Computed values

At the revTPSS level, alpha-calcium tetraborate shows a unit cell volume (Z = 8) of 967.7 Å³.

According to DFT (r2SCAN), rhombohedral Sc4CoNi2Pd (space group No. 166) has a cell volume (hexagonal axes, 24 atoms) of 389.8 Å³.